compound	symmetry	measured	method	heat capacity at constant pressure at 300 K by a learned potential [J/(mol K)]
YGe3	Cmcm	-	PET-OMAD, quasi-harmonic to first order, at constant pressure (on a structure that the potential relaxed and DFT didn't)	98.8
Zn3Li	No. 63	-	PET-OMat, quasi-harmonic to first order, at constant pressure (on a structure that the potential relaxed and DFT didn't)	98.4
A15 Zr3Sn	Pm-3n	-	a learned potential, quasi-harmonic to first order, at constant pressure, on a structure that the potential relaxed and DFT didn't	98.0
Nb4SnC2As	P-6m2	-	PET-OMAD, quasi-harmonic to first order, at constant pressure (on a structure that the potential relaxed and DFT didn't)	168.8
BiAgCa	No. 186	-	a learned potential, quasi-harmonic to first order, at constant pressure, on a structure that the potential relaxed and DFT didn't	75.6
lithium nickel dioxide (LiNiO2)	No. 12	-	a learned potential, quasi-harmonic to first order, at constant pressure, on a structure that the potential relaxed and DFT didn't	76.4
Zr11OsSb4	I422	-	a learned potential, quasi-harmonic to first order, at constant pressure, on a structure that the potential relaxed and DFT didn't	387
Cu4ScP2	No. 136	-	a learned potential, quasi-harmonic to first order, at constant pressure, on a structure that the potential relaxed and DFT didn't	164.5
WTi2Ge2	No. 127	-	a learned potential, quasi-harmonic to first order, at constant pressure, on a structure that the potential relaxed and DFT didn't	115.5
ThCoB4	Cmmm	-	PET-MAD, quasi-harmonic to first order, at constant pressure, on a structure that the potential relaxed and DFT didn't	109.2
yttrium sesquisulfide (Y2S3)	No. 167	-	PET-OMat, quasi-harmonic to first order, at constant pressure (on a structure that the potential relaxed and DFT didn't)	117.0
Zn5Ag4Mo	No. 123	-	a learned potential, quasi-harmonic to first order, at constant pressure, on a structure that the potential relaxed and DFT didn't	249
SnCdK2S4	No. 10	-	PET-OMAD, quasi-harmonic to first order, at constant pressure (on a structure that the potential relaxed and DFT didn't)	193.6
NbSiAs	No. 129	-	PET-OMAD, quasi-harmonic to first order, at constant pressure (on a structure that the potential relaxed and DFT didn't)	68.1
InHg4Cu3Pd2	No. 123	-	a learned potential, quasi-harmonic to first order, at constant pressure, on a structure that the potential relaxed and DFT didn't	257
ordered Na0.5Li0.5HgBi	No. 115	-	PET-OMAD, quasi-harmonic to first order, at constant pressure, on a structure that the potential relaxed and DFT didn't	76.2
ZnNa2SiS4	No. 121	-	PET-OMAD, quasi-harmonic to first order, at constant pressure (on a structure that the potential relaxed and DFT didn't)	187.2
D022 titanium trialuminide (TiAl3)	-	heat capacity 98.38 J/(mol K) (298 K)	a learned potential, quasi-harmonic to first order, at constant pressure, on a structure that the potential relaxed and DFT didn't	89.2
Co17VO24	P-3m1	-	a learned potential, quasi-harmonic to first order, at constant pressure, on a structure that the potential relaxed and DFT didn't	731
Ni11P5	P1	-	PET-OMAD, quasi-harmonic to first order, at constant pressure (on a structure that the potential relaxed and DFT didn't)	360
Cu3La3Sb4	No. 220	-	PET-MAD, quasi-harmonic to first order, at constant pressure (on a structure that the potential relaxed and DFT didn't)	249
LuIrC2	Amm2	-	a learned potential, quasi-harmonic to first order, at constant pressure, on a structure that the potential relaxed and DFT didn't	76.8
strontium silicofluoride (SrSiF6)	No. 166	-	PET-OMAD, quasi-harmonic to first order, at constant pressure (on a structure that the potential relaxed and DFT didn't)	161.6
ZnCd2Rh5B2	No. 127	-	a learned potential, quasi-harmonic to first order, at constant pressure, on a structure that the potential relaxed and DFT didn't	227
Au3Ba2Ge5	No. 72	-	a learned potential, quasi-harmonic to first order, at constant pressure, on a structure that the potential relaxed and DFT didn't	250
Hf6CoBi2	P-62m	-	PET-OMAD, quasi-harmonic to first order, at constant pressure (on a structure that the potential relaxed and DFT didn't)	218.7
hafnium(II) oxide (HfO)	No. 189	-	PET-OMAD, quasi-harmonic to first order, at constant pressure (on a structure that the potential relaxed and DFT didn't)	41.8
SrTiN2	P4/nmm	-	PET-OMAD, quasi-harmonic to first order, at constant pressure (on a structure that the potential relaxed and DFT didn't)	78.4
Th3SiC	Cmcm	-	PET-OMat, quasi-harmonic to first order, at constant pressure (on a structure that the potential relaxed and DFT didn't)	117.5
RhLaGeSi	No. 63	-	PET-OMat, quasi-harmonic to first order, at constant pressure (on a structure that the potential relaxed and DFT didn't)	95.6
Pt4BaSb12	No. 204	-	a learned potential, quasi-harmonic to first order, at constant pressure, on a structure that the potential relaxed and DFT didn't	416
Na2ZnSiSe4	I-42m	-	PET-OMAD, quasi-harmonic to first order, at constant pressure (on a structure that the potential relaxed and DFT didn't)	196.8